Computed values

Task: estimate the r²SCAN+U result for SrVO3 (space group P21/m, No. 11) (for T = 600 K).
Answer: lattice thermal conductivity κL 2.5 W/(m·K), lattice thermal conductivity κ_pure of isotopically pure material 2.5 W/(m·K), lattice thermal conductivity including grain-boundary scattering (100 nm grains) 2.0 W/(m·K), lattice thermal diffusivity αL 0.99 mm²/s, isochoric heat capacity per unit volume 2.54 MJ/(m³ K) and anharmonic phonon line width in % of frequency (heat-capacity-weighted average) 6.7